First-principles data

With DFT-r2SCAN, we obtain for AlRuF6 (R-3) an avg. Bader vol. (Al) of 3.0 Å3, an avg. Bader vol. (Ru) of 12.0 Å3 and an avg. Bader vol. (F) of 12.7 Å3.

Calculations on P42/mnm SnO2(100) on Cmcm Ta3N5(001) with r²SCAN+rVV10 yield an interfacial work of separation of 1.05 J/m2, a shortest interatomic distance across the interface of 2.06 Å and an interfacial dipole energy of 0.857 eV.

Calculations on ordered Ba0.5Sr0.5Au (Amm2) with DFT-r2SCAN yield a plasma frequency of 3.84 eV, a r.m.s. Fermi speed of 5.21 ×10⁵ m/s, a ρ0 × λ of 18.8 ×10⁻¹⁶ Ω m², a minimum plasma frequency of 3.16 eV, an ωp,max of 4.45 eV and a ρλ product along the best axis of 14.8 ×10⁻¹⁶ Ω m².

Calculations on Pb2TiSnO6 (Pmm2) with DFT-PBEsol (remark: without LO-TO splitting) yield a highest optical phonon frequency at Γ of 715 cm-1.

With DFT-r2SCAN, we obtain for La8CuGa2 (C2/m) a dNN(La–Cu) of 3.02 Å and a dNN(La–Ga) of 3.17 Å.

With DFT-HSE06, we obtain for a (010) film of Sr4RhAg (about 14 Å thick (on the ordered crystal's own axes), with Ca for the outermost Sr) a workfunction of 2.8 eV.

With DFT-r2SCAN, we obtain for Nb3Pd (Cmmm) a plasma frequency of 5.93 eV, a r.m.s. Fermi speed of 5.37 ×10⁵ m/s, a ρ0 × λ of 8.18 ×10⁻¹⁶ Ω m², a minimum plasma frequency of 4.66 eV, an ωp,max of 7.08 eV and a ρλ product along the best axis of 5.62 ×10⁻¹⁶ Ω m².

Calculations on the 193Ir Mössbauer parameters of Cr5CoIr6 (Immm) with DFT-r2SCAN yield an average Mössbauer isomer shift (IS) referenced to iridium metal of 1.08 mm/s.

Calculations on EuPS3 (P21/c) (at T = 600 K) with DFT-r2SCAN yield an a-axis κph within one 100 nm crystallite of 0.60 W m-1 K-1, an intragrain lattice thermal conductivity along b for a grain size of 100 nm of 0.68 W m-1 K-1 and a single-grain lattice thermal conductivity κl (c axis, 100 nm grain) of 0.73 W m-1 K-1.

With DFT-HSE06, we obtain for Ti8V4PdAu3 (Cm) (remark: doubtful: it includes the strain energy of another functional's geometry) a ΔH_mix relative to Ti2VAu (Ama2) and Ti2VPd (Ama2) of -3.476 meV atom⁻¹.

Calculations on MnFe3Ir12 (P4/mmm) with DFT-r2SCAN yield an average Mn Bader charge of 1.03 e, an average Fe Bader charge of 0.92 e and an average Ir Bader charge of -0.32 e.

Calculations on Cd2Sn2AsP2Sb (C2) with HSE12 (remark: doubtful: it includes the strain energy of another functional's geometry) yield a ΔH_mix relative to Cd2Sn2As3Sb (C2) and Cd2Sn2P3Sb (C2) of 5.915 meV atom⁻¹.

Calculations on indium-silver-germanium-tellurium glass (12 at.% In, 5 at.% Ag, 17 at.% Ge and 66 at.% Te) with r²SCAN+rVV10 (remark: a learned potential made the glass) yield a dens. of 5.81 g cm⁻³.

With DFT-r2SCAN, we obtain for Zr10In3Bi3 (P-62m) (remark: metallic, and in good metals electrons carry most of the heat) a K/G of 2.29, a P-wave velocity VP of 4.44 km/s, a transverse sound velocity of 2.33 km/s, a mean sound velocity vm of 2.61 km/s, a Debye temperature θD of 272 K and a κph,min of 0.62 W m-1 K-1.

With AM05, we obtain for RuB (P-6m2) an electronic DOS in a window of about ±0.4 eV centered on the Fermi energy of 0.308 states/eV per atom.

Calculations on Ca2RuOsO6 (P21/m) with DFT-r2SCAN yield a magnetic moment of 0.4 Bohr magnetons per atom.